{"compound": "NpAgKBr6", "space_group": "P-31c, #163", "method": "r2SCAN+rVV10", "energy above hull (E_hull) [meV atom⁻¹]": 26, "cohesive energy per atom [eV/atom]": 3.44, "mass per unit volume [g/cm³]": 4.60, "formation enthalpy with spin-orbit coupling [eV/atom]": -1.442}
{"compound": "LiMgPtGe", "space_group": "F-43m", "method": "r2SCAN", "bare intraband plasma frequency ħω_p [eV]": 6.44, "energy of the lowest plasmon mode [eV]": 2.11, "photon-energy span of the clear window above the plasmon [eV]": 0.00, "−ε′/ε″ (633 nm)": 0.97, "solar-weighted absorptance of an optically thick sample [%]": 38, "luminous transmittance T_lum for a 10 nm thin film [%]": 75}
{"compound": "BiB4O9H3", "space_group": "P-1, #2", "system": "negative charge carriers (e⁻)", "method": "HSE06 with spin–orbit coupling", "remark": "The electrons are so heavy that they may hop rather than move in bands, which the calculation assumes", "Seebeck coefficient (1e+18 cm⁻³ doping, 900 K) [μV K⁻¹]": -752, "Seebeck coefficient (1e+19 cm⁻³ doping, 900 K) [μV K⁻¹]": -554, "Seebeck coefficient (1e+20 cm⁻³ doping, 900 K) [μV K⁻¹]": -355, "Seebeck coefficient (1e+21 cm⁻³ doping, 900 K) [μV K⁻¹]": -151}
{"compound": "CdAg2SiTe2Se2", "space_group": "Fmm2, #42", "system": "at a temperature of 300 K", "method": "r2SCAN+rVV10", "median free path ℓ of the phonons that carry heat [nm]": 4.3, "median heat-carrier speed [km s⁻¹]": 1.2, "median phonon lifetime (heat-carrying modes) [ps]": 3.5}
{"compound": "Sn2IrU", "space_group": "Immm, #71", "method": "PBEsol", "mass per unit volume [g/cm³]": 12.42, "average distance from each atom to its closest neighbor [Å]": 2.739, "unit-cell parameter a [Å]": 4.504, "lattice constant b [Å]": 9.444, "c [Å]": 16.78, "average Sn-site bond length (first coordination sphere) [Å]": 2.690}
{"compound": "C4H12Cl2CuN20", "space_group": "P4nc", "method": "r2SCAN+rVV10", "site-resolved magnetic moment (Cu) [μB]": 0.69}
{"compound": "GaInNa2Se4", "space_group": "I-42m, #121", "method": "PBEsol", "remark": "doubtful", "mean electronic dielectric constant ε∞": 5.594, "static refractive index n(0) averaged over directions": 2.365}
{"compound": "Sn2YTlBr8", "space_group": "P2/m, #10", "method": "r2SCAN+rVV10", "cell volume per atom [A^3/atom]": 35.2}